Computed values

| compound | space group | theory | unit cell volume [Å³] | number of atoms in the cell |
|---|---|---|---|---|
| Li2PbIn | Fm-3m, #225 | MACE-MPA-0 (machine-learned potential) | 344.1 | 16 |